Calculated properties

Calculations on the scandium nickel ruthenium phosphide ScNi₃Ru₃P₄ (P-6) with r2SCAN yield a unit cell volume (Z = 1) of 139.6 Å³.

Calculations on the zirconium copper oxide Zr₄CuO₂ (Cmcm) with r2SCAN yield a unit-cell volume of 424.5 Å³ and a number of formula units Z of 4.